Simulation summary

## AuCoMn2 (P4/mmm)
SevenNet-0 (machine-learned potential) results
remark: not the ground state; doubtful: it relaxed to a cell whose proportions differ from the given one's by over 8%
cell volume (Z = 1): 57.44 Å³

## Al3AsInP2Sb (Amm2)
HISS+SOC results
cell volume: 384.9 Å³
number of formula units Z: 2

## LaO3Y (R32)
r²SCAN+D3(BJ)-ATM results
cell volume (hexagonal axes, Z = 6): 477.3 Å³

## CaSnTe2 (C2/m)
r²SCAN-L results
cell volume: 260.0 Å³
number of atoms in the cell: 8
volume per atom: 32.50 Å³

## NbNiO5Y (Pbam)
r²SCAN+U results
cell volume: 387.2 Å³
number of atoms in the cell: 32

## O4RuTi (Cmmm)
GGA-PBE results
cell volume (Z = 2): 129.4 Å³

## MoPTi (Pmn2_1)
PET-MAD-S 1.6 (machine-learned potential) results
cell volume: 171.0 Å³
number of atoms in the cell: 12

## C2HfTi (P4/mmm)
r²SCAN results
cell volume: 45.60 Å³
number of formula units Z: 1
volume per atom: 11.40 Å³

## CuO6Ru2 (C2)
r²SCAN+U results
cell volume: 544.3 Å³
number of formula units Z: 6
volume per atom: 10.08 Å³

## Pb4S5Sn (I4/mmm)
HSE results
cell volume: 522.4 Å³
number of atoms in the cell: 20

## Li3NdBi2 (P-3m1)
MACE-MPA-0 (machine-learned potential) results
cell volume (6 atoms): 142.0 Å³

## BeS2Zn (P3m1)
PET-MAD-S 1.6 (machine-learned potential) results
cell volume (4 atoms): 68.02 Å³

## In2AlN3 (Imm2)
r²SCAN+rVV10 results
cell volume: 162.7 Å³
number of atoms in the cell: 12

## Zr3TiTa16N24 (C2/m)
r²SCAN results
cell volume: 989.1 Å³
number of formula units Z: 2

## LuMgZn (P-62m)
PET-OMat-S (machine-learned potential) results
cell volume (Z = 3): 194.8 Å³

## AuLiO (I4/mmm)
GGA-PBE results
cell volume (Z = 8): 332.1 Å³